DFT results

formula; space group; functional; result
HgCaOBr2; #14; r²SCAN+rVV10; "unit cell volume 481.0 Å³; number of formula units Z 4; volume per atom 24.05 Å³"
NaTl2In3Cl6; C2/m; r²SCAN+rVV10; "unit cell volume 681.8 Å³; number of formula units Z 2"
Nb2N (diniobium nitride); #58; r²SCAN+SOC; unit cell volume (6 atoms) 80.77 Å³
GeHfSiN4; #6; PBEsol; unit cell volume (14 atoms) 182.7 Å³
IrNiCa2O6; #14; r²SCAN+U; "unit cell volume 226.8 Å³; number of formula units Z 2"
Sr2Sc2B4O11; #2; r2SCAN; "unit cell volume (Z = 1) 220.6 Å³; volume per atom 11.61 Å³"
double perovskite TaScBa2O6; #225; r²SCAN-L; unit cell volume (40 atoms) 560.6 Å³
α-quartz GeO2; P3221; RPBE; "unit cell volume 136.3 Å³; number of formula units Z 3; volume per atom 15.14 Å³"
CsCl-type CuSc; -; PBE; "unit cell volume 34.74 Å³; number of formula units Z 1"
CuIr2La2Si3; #38; r2SCAN; "unit cell volume 300.8 Å³; number of formula units Z 2; volume per atom 18.80 Å³"
NbTi4C3N2; #139; r2SCAN; "unit cell volume (Z = 2) 202.4 Å³; volume per atom 10.12 Å³"
Fe2P2O7 (ferrous pyrophosphate); #14; PBEsol; "unit cell volume 489.2 Å³; number of atoms in the cell 44"
Lu2Ni3Si5; Ibam; PBE; "unit cell volume (40 atoms) 587.6 Å³; volume per atom 14.69 Å³"
V2HfN3; #12; r2SCAN; unit cell volume (24 atoms) 243.1 Å³
FePtCo4; #25; LDA; "unit cell volume 66.51 Å³; number of atoms in the cell 6"
Al4W; #8; PBE; unit cell volume (30 atoms) 485.4 Å³
CrMgK2F6; #123; r²SCAN+U; "unit cell volume 136.0 Å³; number of formula units Z 1; volume per atom 13.60 Å³"
SnLiS2; #166; r²SCAN+rVV10; unit cell volume (hexagonal axes, 12 atoms) 229.7 Å³
CuZrHf4; #123; vdW-DF2; unit cell volume (Z = 1) 131.2 Å³
NiMg7Ca2Te9; #160; r²SCAN+rVV10; unit cell volume (hexagonal axes, 57 atoms) 1485 Å³
InTe; R3m; r²SCAN+rVV10; unit cell volume (hexagonal axes, Z = 6) 429.1 Å³
NiIr11; #187; PBE; "unit cell volume (12 atoms) 171.6 Å³; volume per atom 14.30 Å³"
In3CuBa; #119; MACE-MPA-0 (machine-learned potential); "unit cell volume (Z = 2) 276.6 Å³; volume per atom 27.66 Å³"
SnSe2 (tin diselenide); #115; PBEsol+D3(BJ); unit cell volume (Z = 1) 82.22 Å³